First-principles data

Task: estimate the r²SCAN result for F6 In1 Tl1 [P1, triclinic].
Answer: theoretical min. direct gap 2.77 eV

Q: What does HSE06 give for Au2 F7 Na1 [C2/c, monoclinic]?
A: The theoretical min. direct gap is 4.31 eV, the theoretical E$_{g}$^SOC is 4.10 eV and the theoretical lowest direct energy gap with spin–orbit effects is 4.15 eV.

Task: estimate the HSE06 result for Na1 S4 Si1 Tb1 [P2$_{1}$/m, monoclinic] (remark: 4f levels left out).
Answer: theoretical min. direct gap 3.56 eV

Task: estimate the HSE06 result for Sr2MnCl6 [P21/c].
Answer: theoretical min. direct gap 5.25 eV

Q: What does HSE06 give for Cd1 Co1 Li3 Mn1 Rb3 Se6 [C2/m, monoclinic]?
A: The theoretical min. direct gap is 2.31 eV.

Q: What does HSE06 give for Li2 S6 Ti1 V2 [C2/m, monoclinic]?
A: The theoretical min. direct gap is 0.96 eV.

Q: What does HSE06 give for Na3Ni2RuO6 [C2/m]?
A: The theoretical min. direct gap is 2.14 eV.

Task: estimate the HSE06 result for Mg1 S4 V2 [Pnnm, orthorhombic].
Answer: theoretical min. direct gap 1.44 eV